{"compound": "Sc4B3C4", "space_group": "Cmmm", "method": "DFT (r2SCAN)", "energy above hull [meV/atom]": 24, "cohesive energy [eV/atom]": 6.60, "states at Fermi level [per eV per atom]": 0.25, "unenhanced Sommerfeld coefficient [mJ/(mol K²)]": 6.4, "density [g/cm³]": 3.48}
{"compound": "Sc2ZrGa", "space_group": "P4/mmm", "method": "DFT (r2SCAN)", "energy above hull [meV/atom]": 89, "cohesive energy [eV/atom]": 4.47, "states at Fermi level [per eV per atom]": 0.78, "unenhanced Sommerfeld coefficient [mJ/(mol K²)]": 7.36, "density [g/cm³]": 4.97}
{"compound": "Zn9CaSr2", "space_group": "R-3m, no. 166", "method": "DFT (r2SCAN)", "energy above hull [meV/atom]": 69, "cohesive energy [eV/atom]": 1.78, "states at Fermi level [per eV per atom]": 0.43, "unenhanced Sommerfeld coefficient [mJ/(mol K²)]": 12.0, "density [g/cm³]": 5.66}
{"compound": "Sn3Pt4ScBa2", "space_group": "P-4m2, no. 115", "method": "DFT (r2SCAN)", "energy above hull [meV/atom]": 79, "cohesive energy [eV/atom]": 4.98, "states at Fermi level [per eV per atom]": 0.49, "unenhanced Sommerfeld coefficient [mJ/(mol K²)]": 11.5, "density [g/cm³]": 10.01, "formation energy with spin-orbit coupling [eV/atom]": -0.892}
{"compound": "Sn5GaIn8", "space_group": "I-4, no. 82", "method": "DFT (r2SCAN)", "energy above hull [meV/atom]": 107, "cohesive energy [eV/atom]": 2.63, "states at Fermi level [per eV per atom]": 0.55, "unenhanced Sommerfeld coefficient [mJ/(mol K²)]": 18.1, "density [g/cm³]": 6.85, "formation energy with spin-orbit coupling [eV/atom]": 0.106}
{"compound": "VTi4N5", "space_group": "C2/m, no. 12", "method": "DFT (r2SCAN)", "energy above hull [meV/atom]": 12, "cohesive energy [eV/atom]": 6.55, "states at Fermi level [per eV per atom]": 0.35, "unenhanced Sommerfeld coefficient [mJ/(mol K²)]": 8.3, "density [g/cm³]": 5.52}
{"compound": "W2MoSi6", "space_group": "C222", "method": "DFT (r2SCAN)", "energy above hull [meV/atom]": 57, "cohesive energy [eV/atom]": 5.82, "states at Fermi level [per eV per atom]": 0.008, "unenhanced Sommerfeld coefficient [mJ/(mol K²)]": 0.162, "density [g/cm³]": 8.75, "formation energy with spin-orbit coupling [eV/atom]": -0.291}
{"compound": "AlPu3", "space_group": "Pm-3m, no. 221", "method": "DFT (r2SCAN)", "energy above hull [meV/atom]": 0.0, "cohesive energy [eV/atom]": 3.65, "states at Fermi level [per eV per atom]": 0.66, "unenhanced Sommerfeld coefficient [mJ/(mol K²)]": 6.20, "density [g/cm³]": 12.58, "formation energy with spin-orbit coupling [eV/atom]": -0.273, "experimental value": "AlPu3 (phase not stated): density 13.459 g/cm³ (X-ray density)"}
{"compound": "GaCuRhMn", "space_group": "F-43m, no. 216", "method": "DFT (r2SCAN)", "energy above hull [meV/atom]": 70, "cohesive energy [eV/atom]": 4.23, "states at Fermi level [per eV per atom]": 0.39, "unenhanced Sommerfeld coefficient [mJ/(mol K²)]": 3.72, "density [g/cm³]": 9.00}
{"compound": "BaGaAs", "space_group": "C2/m", "method": "r2SCAN+rVV10", "energy above hull [meV/atom]": 55, "cohesive energy [eV/atom]": 3.72, "states at Fermi level [per eV per atom]": 0.16, "unenhanced Sommerfeld coefficient [mJ/(mol K²)]": 1.17, "density [g/cm³]": 5.52}
{"compound": "Fe3Mg4Eu4H22", "space_group": "P-43m, no. 215", "method": "DFT (r2SCAN)", "energy above hull [meV/atom]": 0.0, "cohesive energy [eV/atom]": 2.93, "states at Fermi level [per eV per atom]": 0.08, "unenhanced Sommerfeld coefficient [mJ/(mol K²)]": 6.3, "density [g/cm³]": 4.79}
{"compound": "Hf8In2C3N3", "space_group": "P-3m1", "method": "DFT (r2SCAN)", "energy above hull [meV/atom]": 44, "cohesive energy [eV/atom]": 7.04, "states at Fermi level [per eV per atom]": 0.22, "unenhanced Sommerfeld coefficient [mJ/(mol K²)]": 8.3, "density [g/cm³]": 12.35, "formation energy with spin-orbit coupling [eV/atom]": -1.238}